Simulation summary

[r²SCAN+rVV10] BaLaSn2O6 (R32): density = 7.00 g/cm³, formation energy ΔEcp relative to the most competing phases = 169 meV/atom, energy of cohesion = 5.58 eV per atom, D(EF) = 0.10 per eV per atom
[r²SCAN+rVV10] non-crystalline Ta₀.₇₂Hf₀.₁₅Zr₀.₁₃O₂.₃₆ (remark: a learned potential made the glass): density = 7.59 g/cm³
[r²SCAN+rVV10] LaBiOSe₂ (P4/nmm): density = 6.97 g/cm³
[DFT-r2SCAN] Na₃C₂As (P3̄m1): density = 2.41 g/cm³, formation energy ΔEcp relative to the most competing phases = 16 meV/atom, energy of cohesion = 3.91 eV per atom, D(EF) = 0.11 per eV per atom
[DFT-r2SCAN] Cs₂AgNbTe₄ (Fddd): density = 4.80 g/cm³, formation energy ΔEcp relative to the most competing phases = -17 meV/atom, energy of cohesion = 3.32 eV per atom
[r²SCAN+rVV10] non-crystalline Al₀.₇₇P₀.₂₃O₁.₇₃ (remark: a learned potential made the glass): density = 2.951 g/cm³, E-modulus = 114.533 GPa, average cation CN = 4.410, average bond length d_avg = 1.747 Å, E_form = -3.008 eV per atom
[r²SCAN+rVV10] MgC₂ (P4₂/mnm): density = 2.12 g/cm³, formation energy ΔEcp relative to the most competing phases = 313 meV/atom, energy of cohesion = 5.43 eV per atom; vs experiment: density 2.07 g/cm³ (tetragonal)
[a learned potential] non-crystalline Al₀.₅₆Si₀.₄₄O₁.₇₂: density = 2.541 g/cm³, atom density = 75.696 atoms/nm³, average cation coordination = 4.183
[r²SCAN+rVV10] GeIr₂O₇ (Pnna): density = 9.38 g/cm³, formation energy ΔEcp relative to the most competing phases = 81 meV/atom, energy of cohesion = 5.01 eV per atom, D(EF) = 0.18 per eV per atom
[DFT-r2SCAN] MnCN2 (P63/mmc) (remark: not the ground state): density = 3.410 g/cm³, average distance from each atom to its closest neighbor = 1.484 Å, lattice parameter a = 3.345 Å, lattice parameter c = 9.543 Å, ⟨dNN⟩ (Mn site, 6-fold coordination) = 2.252 Å
[DFT-r2SCAN] SmBO₃ (C2/c): density = 5.47 g/cm³, formation energy ΔEcp relative to the most competing phases = 31 meV/atom
[r²SCAN+U] CuCdO₂ (I4₁/a): density = 7.55 g/cm³